DFT results

Formula; Symmetry; Method; Result
Rb2Au2PuSe4; C2/m; r2SCAN+rVV10; magnitude of the Pu spin magnetic moment with spin-orbit coupling 4.16 μ_B
Sr2WO4(O2); P21/c; r2SCAN+rVV10; formation energy -2.58 eV per atom